Ir2ZrIn [Pmmm] / r2SCAN meta-GGA / calculated band gap: 0.00 eV
AcAgOSe [P4/nmm], +1.5% biaxial strain in the (110) plane, other dimensions held / HISS / calculated band gap: 2.30 eV